Calculated properties

r2SCAN+rVV10 predicts that Ag₂HfS₃ (space group P31m, #157) has a magnetic moment of 0.00 μB/formula unit. DFT (r2SCAN) predicts that YbPd₅Al₂ (space group I4/mmm, #139) has a net moment of 0.00 μB/formula unit.